{"compound": "cubic Li2MgC", "space_group": "Fm-3m", "method": "DFT-r2SCAN", "unit cell volume (Z = 4) [Å³]": 159.2}
{"compound": "rhombohedral NaPbZrVO6", "space_group": "R3m", "method": "DFT-r2SCAN", "unit cell volume (hexagonal axes, Z = 3) [Å³]": 381.6}